First-principles data

| Crystal | Space group | Theory | Result |
|---|---|---|---|
| Pd2AuO4 | I41/a | r²SCAN | unscreened plasma energy of free electrons 2.91 eV; least unscreened plasma energy over polarisations 0.44 eV; sunlight absorbed by an opaque piece 61 %; daylight through a 10 nm film 39 %; width of hyperbolic range 0.39 eV; mean interband ε2 from 800 to 2500 nm 8.2 |
| CaHf₂Rh₃ | P4/mmm, #123 | r²SCAN | unscreened plasma energy of free electrons 4.49 eV; least unscreened plasma energy over polarisations 3.95 eV; lowest plasmon 11.87 eV; plasmonic quality −ε1/ε2 at 633 nm 0.32; sunlight absorbed by an opaque piece 44 %; daylight through a 10 nm film 44 % |
| Ag6ZnSb | P4/mmm | r²SCAN | unscreened plasma energy of free electrons 6.68 eV; least unscreened plasma energy over polarisations 6.57 eV; plasmonic quality −ε1/ε2 at 633 nm 1.5; sunlight absorbed by an opaque piece 23 %; daylight through a 10 nm film 36 %; width of hyperbolic range 0.00 eV |
| Au2ZnGa2 | P-3m1 | r²SCAN | unscreened plasma energy of free electrons 6.18 eV; least unscreened plasma energy over polarisations 6.13 eV; lowest plasmon 13.17 eV; plasmonic quality −ε1/ε2 at 633 nm 0.10; sunlight absorbed by an opaque piece 32 %; daylight through a 10 nm film 13 % |
| Y₃Sc₇Ni₄ | C2/m, #12 | r²SCAN | unscreened plasma energy of free electrons 2.07 eV; least unscreened plasma energy over polarisations 1.40 eV; lowest plasmon 12.66 eV; plasmonic quality −ε1/ε2 at 633 nm 0.06; sunlight absorbed by an opaque piece 45 %; daylight through a 10 nm film 29 % |
| ScMg₂Pd₂Ga | Pmc2₁, #26 | r²SCAN | unscreened plasma energy of free electrons 4.15 eV; least unscreened plasma energy over polarisations 3.52 eV; lowest plasmon 11.51 eV; plasmonic quality −ε1/ε2 at 633 nm 0.49; sunlight absorbed by an opaque piece 33 %; daylight through a 10 nm film 26 % |
| Y₂InSi₂ | P4/mbm, #127 | r²SCAN | unscreened plasma energy of free electrons 3.65 eV; least unscreened plasma energy over polarisations 3.53 eV; lowest plasmon 14.53 eV; sunlight absorbed by an opaque piece 46 %; daylight through a 10 nm film 21 %; width of hyperbolic range 0.00 eV |
| FeCoP | P-62m | r²SCAN | unscreened plasma energy of free electrons 2.29 eV; least unscreened plasma energy over polarisations 2.00 eV; lowest plasmon 23.41 eV; sunlight absorbed by an opaque piece 45 %; daylight through a 10 nm film 19 %; width of hyperbolic range 0.00 eV |
| Ru₃Ga₂Al | Cmmm, #65 | r²SCAN | unscreened plasma energy of free electrons 7.04 eV; least unscreened plasma energy over polarisations 6.76 eV; lowest plasmon 2.04 eV; width of clear window above plasmon 0.00 eV; plasmonic quality −ε1/ε2 at 633 nm 0.45; sunlight absorbed by an opaque piece 34 % |
| TaRuRhCu | F4̄3m, #216 | r²SCAN | unscreened plasma energy of free electrons 4.62 eV; lowest plasmon 10.87 eV; sunlight absorbed by an opaque piece 42 %; daylight through a 10 nm film 19 %; mean interband ε2 from 800 to 2500 nm 36 |
| Hf2NiRh5 | Pbam | r²SCAN | unscreened plasma energy of free electrons 4.73 eV; least unscreened plasma energy over polarisations 4.42 eV; lowest plasmon 10.33 eV; plasmonic quality −ε1/ε2 at 633 nm 0.16; sunlight absorbed by an opaque piece 39 %; daylight through a 10 nm film 30 % |
| CaZrAs2 | R3m | r²SCAN | unscreened plasma energy of free electrons 2.10 eV; least unscreened plasma energy over polarisations 1.99 eV; lowest plasmon 16.43 eV; sunlight absorbed by an opaque piece 58 %; daylight through a 10 nm film 53 %; width of hyperbolic range 0.00 eV |
| Ca₂Bi₃ | Immm, #71 | r2SCAN+rVV10 | unscreened plasma energy of free electrons 4.90 eV; least unscreened plasma energy over polarisations 1.44 eV; lowest plasmon 12.08 eV; sunlight absorbed by an opaque piece 48 %; daylight through a 10 nm film 29 %; width of hyperbolic range 0.89 eV |
| Sc3Ru3AsP2 | P-62m | r²SCAN | unscreened plasma energy of free electrons 4.02 eV; least unscreened plasma energy over polarisations 1.68 eV; lowest plasmon 20.74 eV; sunlight absorbed by an opaque piece 48 %; daylight through a 10 nm film 25 %; width of hyperbolic range 0.61 eV |
| Sc₂CuZn₅ | Cmcm, #63 | r²SCAN | unscreened plasma energy of free electrons 4.03 eV; least unscreened plasma energy over polarisations 3.31 eV; lowest plasmon 13.06 eV; plasmonic quality −ε1/ε2 at 633 nm 0.91; sunlight absorbed by an opaque piece 33 %; daylight through a 10 nm film 39 % |
| Ca₃Ag₇Ga₄ | C2/m, #12 | r²SCAN | unscreened plasma energy of free electrons 4.27 eV; least unscreened plasma energy over polarisations 3.69 eV; lowest plasmon 10.70 eV; plasmonic quality −ε1/ε2 at 633 nm 0.87; sunlight absorbed by an opaque piece 29 %; daylight through a 10 nm film 30 % |
| ScFeIr | Imma, #74 | r²SCAN | unscreened plasma energy of free electrons 4.12 eV; least unscreened plasma energy over polarisations 3.95 eV; plasmonic quality −ε1/ε2 at 633 nm 0.01; sunlight absorbed by an opaque piece 41 %; daylight through a 10 nm film 19 %; width of hyperbolic range 0.00 eV |
| Mg3InSn | P21/m | r²SCAN | unscreened plasma energy of free electrons 5.93 eV; least unscreened plasma energy over polarisations 4.57 eV; lowest plasmon 11.93 eV; plasmonic quality −ε1/ε2 at 633 nm 1.4; sunlight absorbed by an opaque piece 18 %; daylight through a 10 nm film 14 % |
| Sr2MgGa | P4/mmm | r²SCAN | unscreened plasma energy of free electrons 4.32 eV; least unscreened plasma energy over polarisations 3.70 eV; lowest plasmon 10.00 eV; plasmonic quality −ε1/ε2 at 633 nm 0.69; sunlight absorbed by an opaque piece 33 %; daylight through a 10 nm film 38 % |
| Y₂ScPd₅Al₂ | P4/mbm, #127 | r²SCAN | unscreened plasma energy of free electrons 4.42 eV; least unscreened plasma energy over polarisations 3.81 eV; lowest plasmon 12.00 eV; plasmonic quality −ε1/ε2 at 633 nm 0.60; sunlight absorbed by an opaque piece 39 %; daylight through a 10 nm film 50 % |
| Sr₄BiTe₃ | Pm3̄m, #221 | r2SCAN+rVV10 | unscreened plasma energy of free electrons 2.06 eV; lowest plasmon 1.08 eV; width of clear window above plasmon 0.00 eV; sunlight absorbed by an opaque piece 78 %; daylight through a 10 nm film 88 %; mean interband ε2 from 800 to 2500 nm 2.8 |
| Mg₂IrAu | P4/mmm, #123 | r²SCAN | unscreened plasma energy of free electrons 5.58 eV; least unscreened plasma energy over polarisations 5.34 eV; lowest plasmon 12.64 eV; plasmonic quality −ε1/ε2 at 633 nm 0.84; sunlight absorbed by an opaque piece 33 %; daylight through a 10 nm film 27 % |
| VRh6Ge | P4/mmm | r²SCAN | unscreened plasma energy of free electrons 4.76 eV; lowest plasmon 23.06 eV; plasmonic quality −ε1/ε2 at 633 nm 0.28; sunlight absorbed by an opaque piece 29 %; daylight through a 10 nm film 7 %; width of hyperbolic range 0.00 eV |
| CaLaIr | Pnma | r²SCAN | unscreened plasma energy of free electrons 1.57 eV; least unscreened plasma energy over polarisations 1.36 eV; lowest plasmon 10.40 eV; sunlight absorbed by an opaque piece 51 %; daylight through a 10 nm film 29 %; width of hyperbolic range 0.00 eV |